Calculated properties

At the HSE06 level, CrFrTe₂ (No. 166) (lattice parameters set to FrCrSe₂ values) shows an elastic constant C44 of 51.56 GPa, a largest spin moment on one atom of 3.269 μB, a Poisson's ratio (Hill average) of 0.316, a longitudinal speed of sound in a polycrystal of 3.959 km/s, a transverse speed of sound in a polycrystal of 2.052 km/s and an elastic Debye temperature of 227.7 K.

At the HSE06 with spin–orbit coupling level, molybdenite (molybdenum disulfide) (No. 194) shows a undoped Seebeck coefficient (900 K) of -58 μV/K.

According to r²SCAN with HSE06 band edges, the O self-interstitial in HfMg₂O₄ (No. 12) (under the most favorable growth conditions for the defect) (remark: further charges may be stable) has a formation energy with Fermi level in mid gap of 1.68 eV.

According to r2SCAN, V3WO10 (Pm) (remark: the magnetic order is undecided) has a largest atomic moment of 0.33 μB, a magnetisation of 0.00 T, a size of the spin polarisation at Fermi level of 0.00 % and a lead of parallel spins over the best other order of -3 meV per magnetic atom.

At the r²SCAN+rVV10 level, CuRa₂O₂Cl (No. 166) shows an electron density of states mass of 0.58 m_e, an effective density of conduction states at 300 K of 1.1e+19 per cm³, a distance to the next conduction band of 1.41 eV, a hole mass of 10 m_e, a hole density of states mass of 18 m_e and an effective density of valence states at 300 K of 2e+21 per cm³.

According to r2SCAN, Ni₂Mg₃Y₄ (No. 10) has a states at the Fermi level per eV per atom of its element (Y 4d) of 0.96 and a states at the Fermi level per eV per atom of its element (Ni 3d) of 0.26.

According to r²SCAN+rVV10, C₂H₇NO₂S (No. 14) has an energy above hull of 190 meV/atom, a cohesive energy of 3.92 eV/atom and a density of 1.56 g/cm³.

According to r2SCAN, CuPtRuHf (No. 47) has a site moments (Ru) of 0.35 μB, a site moments (Pt) of 0.04 μB and a site moments (Cu) of 0.04 μB.

At the r²SCAN shifted to the HSE06 gap level, CaGa2S4 (P21/c) shows an onset of direct absorption at 1 per μm of 4.07 eV, a theoretical onset above band gap of 0.53 eV, an onset of direct absorption at 10 per μm of 4.58 eV, a direct absorption at 589 nm of 0.00 per μm and an efficiency of an ideal solar cell 0.5 μm thick by direct absorption of 0.1 %.

At the r2SCAN level, CuPbAsO₄ (No. 2) shows an electron mass (at 16° from [110]) of 0.57 m_e, an electron mass (at 29° from a) of 0.70 m_e and an electron mass (at 12° from the normal to the ab plane) of 1.4 m_e.

According to r2SCAN, Nb₃S₄ (No. 176) has a spin polarisation of the current, negative for the minority spin of 0.00 %, a lowest plasma frequency of any direction of 0.86 eV, a highest plasma frequency of any direction of 2.73 eV, a resistivity times mean free path of 40.7 10⁻¹⁶ Ω m², a resistivity times mean free path, along the best axis of 18.1 10⁻¹⁶ Ω m² and a resistivity times mean free path, along the worst axis of 108.6 10⁻¹⁶ Ω m².

At the r2SCAN level, MgHfZrCu (P4mm) shows a resistivity times mean free path along worst axis of 30.9 ×10⁻¹⁶ Ω m².

According to r2SCAN, AuBiO₃ (No. 57) has an energy above hull of 5 meV/atom, a cohesive energy of 3.60 eV/atom, a density of 10.16 g/cm³ and a formation energy with spin-orbit coupling of -0.676 eV/atom.

At the r²SCAN+rVV10 level, BiCsBr₄ (No. 14) shows an energy above hull of 44 meV/atom, a cohesive energy of 2.79 eV/atom, a density of 4.76 g/cm³ and a formation energy with spin-orbit coupling of -1.189 eV/atom.

At the r2SCAN level, O 1s core-level photoemission in Ni₅Ba₆O₁₅ (No. 155) (reference: IrO2, in space group 136) shows an initial state part of the shift of -1.91 eV.

At the vdW-DF level, CdAuKS₂ (No. 13) shows a theoretical band gap of 2.22 eV.

At the HSE06 level, interstitial Fe in amorphous HfO2 (mean over sites) (remark: this method missed its lab check; a learned potential made the glass) shows a vertical level above valence band (charge +4 to +3) of 1.80 eV, a vertical level below conduction band (charge +4 to +3) of 3.83 eV, a vertical level above valence band (charge +3 to +2) of 3.19 eV, a vertical level below conduction band (charge +3 to +2) of 2.46 eV, a vertical level above valence band (charge +2 to +3) of 0.72 eV and a vertical level below conduction band (charge +2 to +3) of 4.93 eV.

According to HSE06+D3, a sheet of Sb6SeTe8 (C2/m) (1 layer) has a surface electron affinity of 4.20 eV.

According to PBEsol, NiTiSi₄ (No. 166) (-1.5% [112̄0] uniaxial strain) has a lowest optical phonon at the zone centre (negative if imaginary) of 156.7 cm⁻¹.

According to r2SCAN, Ti2ReB2 (P4/mbm) has a quadrupole coupling size (Re) of 869 MHz, a highest NQR line (Re) of 261 MHz, a field gradient Vzz (B) of 0.41 ×10²¹ V/m², a field gradient's asymmetry (B) of 0.17, a quadrupole coupling size (B) of 0.405 MHz and a highest NQR line (B) of 0.204 MHz.

At the r2SCAN level, Sn₁₂Co₄Ba (No. 204) shows a volume of 23.5 Å³ per atom.

At the r²SCAN+U+rVV10 level, CrCuTl₂Br₆ (No. 225) shows an energy above hull of 39 meV/atom, a density of 6.23 g/cm³ and a formation energy with spin-orbit coupling of -0.781 eV/atom.

At the r²SCAN+D3(BJ) level, AlTe (aluminum monotelluride) (No. 160) (under 2 GPa pressure) (remark: doubtful) shows a lattice thermal conductivity along the c axis at 300 K of 3.405 W/(m K).

According to r2SCAN, Zn₄CoY (No. 216) has a states at the Fermi level per eV per atom of its element (Y 4d) of 0.10, a states at the Fermi level per eV per atom of its element (Co 3d) of 0.20 and a states at the Fermi level per eV per atom of its element (Zn 3d) of 0.002.